DFT results

P63/mmc WS2(0001) on Fm-3m Xe(111), fit 2; r²SCAN+rVV10; work of separation: 0.174 J/m²; shortest distance across: 3.84 Å; interface dipole: 0.0911 eV
cubic Ag(110) deposited on trigonal CaZn2As2(0001); r²SCAN+rVV10 (remark: this method failed a lab check: work of separation); work of separation: 1.27 J/m²
cubic Na(100) deposited on hexagonal YCo5(0001); r²SCAN+rVV10; work of separation: 1.51 J/m²; shortest distance across: 2.79 Å; contact potential: -1.76 eV
orthorhombic Ba3P4(110) deposited on orthorhombic PdSe2(001); r²SCAN+rVV10; work of separation: 0.71 J/m²; shortest distance across: 2.40 Å; interface dipole: -1.79 eV
P63/mmc Hf3Al3C5(0001) on Pm-3m ZrIr3(111); r²SCAN+rVV10; work of separation: 4.34 J/m²; shortest distance across: 2.49 Å; contact potential: -0.836 eV
Pm-3m NiAl(110) on I-42d CuGaTe2(110); r²SCAN+rVV10 (remark: this method failed a lab check: work of separation); work of separation: 1.18 J/m²
cubic BeS(111)B deposited on trigonal La2O3(0001), coincidence cell 2; r²SCAN+rVV10; work of separation: 1.40 J/m²; shortest distance across: 1.48 Å; interface dipole: 1.15 eV
cubic TiC(100) deposited on cubic V3Sb(100); r²SCAN+rVV10; work of separation: 2.89 J/m²; shortest distance across: 1.92 Å; contact potential: 1.11 eV
hexagonal NiSb(10-10) deposited on cubic NaCl(100); r²SCAN+rVV10 (remark: this method failed a lab check: work of separation); work of separation: 0.224 J/m²
Tl(0001) on TiSi(110); r²SCAN+rVV10; work of separation: 1.25 J/m²; work of adhesion (at most twice the metal's surface energy): 0.94 J/m²; contact angle: 0 degrees; spacing: 2.05 Å
cubic Sr3BiN(110) deposited on cubic CdSe(110); r²SCAN+rVV10; work of separation: 1.21 J/m²; shortest distance across: 2.11 Å
P4/mmm BaNb4O6(001) on I-42d CuGaTe2(110); r²SCAN+rVV10 (remark: this method failed a lab check: work of separation); work of separation: 0.737 J/m²
hexagonal YSF(0001) deposited on cubic InP(111)B; r²SCAN+rVV10; work of separation: 0.727 J/m²; shortest distance across: 2.12 Å; interface dipole: 0.353 eV
hexagonal ZrTe(11-20) deposited on cubic CoSi2(111); r²SCAN+rVV10; work of separation: 2.25 J/m²; shortest distance across: 2.65 Å; contact potential: -1.53 eV
tetragonal Hf2Ge(112) deposited on cubic NiAl(111); r²SCAN+rVV10; work of separation: 3.60 J/m²; shortest distance across: 2.34 Å; contact potential: -0.72 eV
R-3 ScCl3(0001) on P63/mmc MoSe2(0001); r²SCAN+rVV10; work of separation: 0.208 J/m²; shortest distance across: 3.59 Å; interface dipole: -0.0311 eV
tetragonal Hf3Ge2(110) deposited on cubic CaF2(111); r²SCAN+rVV10 (remark: this method failed a lab check: work of separation); work of separation: 1.01 J/m²
cubic NbN(100) deposited on trigonal PtSe2(0001); r²SCAN+rVV10; work of separation: 1.30 J/m²; shortest distance across: 2.72 Å; contact potential: -1.88 eV
I-42d CuPN2(100) on R-3m Sb2Te3(0001); r²SCAN+rVV10; work of separation: 0.524 J/m²; shortest distance across: 2.58 Å; interface dipole: 0.326 eV
Pm-3m HfRu(111) on Fddd TiSi2(001); r²SCAN+rVV10; work of separation: 4.73 J/m²; shortest distance across: 2.27 Å; contact potential: 0.638 eV
Fm-3m LaBi(100) on I-4 Cu2ZnSnS4(100); r²SCAN+rVV10 (remark: this method failed a lab check: work of separation); work of separation: 1.06 J/m²
R3c BiFeO3(11-20) on F-43m AlAs(110); r²SCAN+rVV10; work of separation: 2.05 J/m²; shortest distance across: 1.76 Å; interface dipole: -0.188 eV
cubic LiZnP(110) deposited on cubic Si(100), coincidence cell 4; r²SCAN+rVV10; work of separation: 1.49 J/m²; shortest distance across: 2.29 Å; interface dipole: -1.07 eV
hexagonal Mg(10-11) deposited on monoclinic Y2SiO5(10-1); r²SCAN+rVV10 (remark: this method failed a lab check: work of separation); work of separation: 0.82 J/m²